Computed values

[r2SCAN with spin–orbit coupling] Cu₂O (Fd3̄m, No. 227) (remark: The undoped crystal's own electrons and holes change the coefficient by 10 μV/K or more up to 10¹⁸ per cm³ at 900 K, and the second set's often at heavier doping and lower temperature too. Those values hang on the gap, and on giving electrons and holes the same relaxation time. r2SCAN usually makes a gap too narrow. HSE06 gives these bands a gap of 2.55 eV): thermoelectric power of the undoped crystal at 600 K with density-of-states scattering = -688 μV/K, thermoelectric power of the undoped crystal at 900 K with density-of-states scattering = -562 μV/K
[r2SCAN with spin–orbit coupling] MgCdSi₂P₄ (I4̄, No. 82): thermoelectric power of the undoped crystal at 900 K with density-of-states scattering = -933 μV/K
[HSE06 with spin–orbit coupling] Cu₄In₃AlSe₈ (P1, No. 1): thermoelectric power of the undoped crystal at 600 K with density-of-states scattering = -837 μV/K, thermoelectric power of the undoped crystal at 900 K with density-of-states scattering = -547 μV/K
[r2SCAN with spin–orbit coupling] Cu4CdZnSn2S8 (P-42m) (remark: The undoped crystal's own electrons and holes change the coefficient by 10 μV/K or more up to 10¹⁹ per cm³ at 600 K and up to 10²⁰ at 900 K, and the second set's often at heavier doping and lower temperature too. Those values, of which some even have their sign reversed, hang on the gap, and on giving electrons and holes the same relaxation time. r2SCAN usually makes a gap too narrow. HSE06 gives these bands a gap of 1.13 eV): thermoelectric power of the undoped crystal at 300 K with density-of-states scattering = -465 μV/K, thermoelectric power of the undoped crystal at 600 K with density-of-states scattering = -213 μV/K, thermoelectric power of the undoped crystal at 900 K with density-of-states scattering = -138 μV/K
[HSE06 with spin–orbit coupling] BaSe₂ (C2/c, No. 15): thermoelectric power of the undoped crystal at 900 K with density-of-states scattering = -886 μV/K
[r2SCAN with spin–orbit coupling] Ag₂TiTeO₆ (R3, No. 146) (remark: The undoped crystal's own electrons and holes change the coefficient by 10 μV/K or more up to 10¹⁸ per cm³ at 900 K, and the second set's often at heavier doping and lower temperature too. Those values hang on the gap, and on giving electrons and holes the same relaxation time. r2SCAN usually makes a gap too narrow. HSE06 gives these bands a gap of 2.41 eV): thermoelectric power of the undoped crystal at 900 K with density-of-states scattering = -664 μV/K
[r2SCAN with spin–orbit coupling] CuScSeS (C2/m, No. 12) (remark: The undoped crystal's own electrons and holes change the coefficient by 10 μV/K or more up to 10¹⁸ per cm³ at 900 K, and the second set's often at heavier doping and lower temperature too. Those values hang on the gap, and on giving electrons and holes the same relaxation time. r2SCAN usually makes a gap too narrow. HSE06 gives these bands a gap of 1.63 eV): thermoelectric power of the undoped crystal at 600 K with density-of-states scattering = 714 μV/K, thermoelectric power of the undoped crystal at 900 K with density-of-states scattering = 435 μV/K
[HSE06 with spin–orbit coupling] CdInSbSe (R3m, No. 160): thermoelectric power of the undoped crystal at 300 K with density-of-states scattering = -314 μV/K, thermoelectric power of the undoped crystal at 600 K with density-of-states scattering = -176 μV/K, thermoelectric power of the undoped crystal at 900 K with density-of-states scattering = -132 μV/K
[HSE06 with spin–orbit coupling] Sn4GeTe4Se (R3m): thermoelectric power of the undoped crystal at 900 K with density-of-states scattering = 43 μV/K
[r2SCAN with spin–orbit coupling] half-Heusler FeTiTe (remark: The undoped crystal's own electrons and holes change the coefficient by 10 μV/K or more up to 10¹⁸ per cm³ at 900 K, and the second set's often at heavier doping and lower temperature too. Those values hang on the gap, and on giving electrons and holes the same relaxation time. r2SCAN usually makes a gap too narrow): thermoelectric power of the undoped crystal at 900 K with density-of-states scattering = -511 μV/K
[HSE06 with spin–orbit coupling] CdZnTeSe (R3m, No. 160): thermoelectric power of the undoped crystal at 900 K with density-of-states scattering = -771 μV/K
[r2SCAN with spin–orbit coupling] gray As (R3̄m, No. 166) (remark: The undoped crystal's own electrons and holes change the coefficient by 10 μV/K or more up to 10²⁰ per cm³ at 300 K, up to 10²¹ at 600 K and up to 10²¹ at 900 K, and the second set's often at heavier doping and lower temperature too. Those values hang on the overlap, and on giving electrons and holes the same relaxation time. r2SCAN can close a real gap. HSE06 gives these bands no gap): thermoelectric power of the undoped crystal at 300 K with density-of-states scattering = 5 μV/K, thermoelectric power of the undoped crystal at 600 K with density-of-states scattering = 10 μV/K, thermoelectric power of the undoped crystal at 900 K with density-of-states scattering = 14 μV/K
[r2SCAN with spin–orbit coupling] Tl₂ZrS₃ (P2₁/m, No. 11) (remark: The undoped crystal's own electrons and holes change the coefficient by 10 μV/K or more up to 10¹⁸ per cm³ at 900 K, and the second set's often at heavier doping and lower temperature too. Those values hang on the gap, and on giving electrons and holes the same relaxation time. r2SCAN usually makes a gap too narrow. HSE06 gives these bands a gap of 1.31 eV): thermoelectric power of the undoped crystal at 600 K with density-of-states scattering = 824 μV/K, thermoelectric power of the undoped crystal at 900 K with density-of-states scattering = 547 μV/K
[r2SCAN with spin–orbit coupling] AgCuHgSiS₄ (I4̄, No. 82) (remark: The undoped crystal's own electrons and holes change the coefficient by 10 μV/K or more up to 10¹⁸ per cm³ at 600 K and up to 10¹⁹ at 900 K, and the second set's often at heavier doping and lower temperature too. Those values, of which some even have their sign reversed, hang on the gap, and on giving electrons and holes the same relaxation time. r2SCAN usually makes a gap too narrow. HSE06 gives these bands a gap of 1.45 eV): thermoelectric power of the undoped crystal at 600 K with density-of-states scattering = -469 μV/K, thermoelectric power of the undoped crystal at 900 K with density-of-states scattering = -292 μV/K
[r2SCAN with spin–orbit coupling] BaSrAg2Se2F2 (P4mm): thermoelectric power of the undoped crystal at 900 K with density-of-states scattering = -844 μV/K
[r2SCAN with spin–orbit coupling] TiSe5 (Cmcm) (remark: The undoped crystal's own electrons and holes change the coefficient by 10 μV/K or more up to 10¹⁹ per cm³ at 300 K, up to 10¹⁹ at 600 K and up to 10²⁰ at 900 K, and the second set's often at heavier doping and lower temperature too. Those values, of which some even have their sign reversed, hang on the gap, and on giving electrons and holes the same relaxation time. r2SCAN usually makes a gap too narrow): thermoelectric power of the undoped crystal at 300 K with density-of-states scattering = 92 μV/K, thermoelectric power of the undoped crystal at 600 K with density-of-states scattering = 103 μV/K, thermoelectric power of the undoped crystal at 900 K with density-of-states scattering = 95 μV/K